DFT results

Within DFT (r2SCAN), AlIn2Sr2 (space group C2/m) is found to have a worst-axis resistivity scaling figure of merit ρ0 × λ of 86.0 ×10⁻¹⁶ Ω m². Within DFT (r2SCAN), Pd2NiV (space group I4/mmm) is found to have a worst-axis resistivity scaling figure of merit ρ0 × λ of 19.7 ×10⁻¹⁶ Ω m². Within DFT (r2SCAN), Sc4ZrRh (space group P4/mmm) is found to have a worst-axis resistivity scaling figure of merit ρ0 × λ of 232 ×10⁻¹⁶ Ω m². Within DFT (r2SCAN), Cu3Ni2Y (space group P6/mmm) is found to have a worst-axis resistivity scaling figure of merit ρ0 × λ of 18.1 ×10⁻¹⁶ Ω m². Within DFT (r2SCAN), NiLaN (space group P4_2/mmc) is found to have a worst-axis resistivity scaling figure of merit ρ0 × λ of 47.9 ×10⁻¹⁶ Ω m². Within r²SCAN+rVV10, GaRb5As2 (space group R-3m) is found to have a worst-axis resistivity scaling figure of merit ρ0 × λ of 63.0 ×10⁻¹⁶ Ω m². Ni5TiP6O24 (space group R3) was studied in r²SCAN+U, where its worst-axis resistivity scaling figure of merit ρ0 × λ equals 134 ×10⁻¹⁶ Ω m² and its spin polarization of the current equals -100 %. ZnZr6Sc (space group Amm2) was studied in DFT (r2SCAN), where its worst-axis resistivity scaling figure of merit ρ0 × λ equals 24.4 ×10⁻¹⁶ Ω m².